Calculated properties

| compound | symmetry | theory | remark | result |
|---|---|---|---|---|
| AgInF4 | I41/amd | r2SCAN | - | net magnetic moment 0.00 μB/formula unit |
| Li2MnO2 | P-3m1 | PBEsol | other calculations of this phase find no net moment | magnetic moment per formula unit 5.0 μB |
| stannite-type SnZnCu₂S₄ | - | r2SCAN | - | magnetic moment 0.00 μB per formula unit |
| Zr₁₅Pd₂Mg₃₁O₆₄ | #1 | r2SCAN | - | magnetic moment 0.00 μB per formula unit |
| YAg₂Cs₃F₉ | #164 | r2SCAN | - | magnetic moment per formula unit 1.00 μB |
| Ru₂ZnO₅ | #194 | r2SCAN | - | magnetic moment 0.00 μB per formula unit |
| CuMg₂Ca₂As₃ | #194 | r²SCAN+rVV10 | - | total spin moment 0.00 μB per formula unit |
| Mg2HF3 | C2/m | HSE06 | - | net magnetic moment 0.00 μB/formula unit |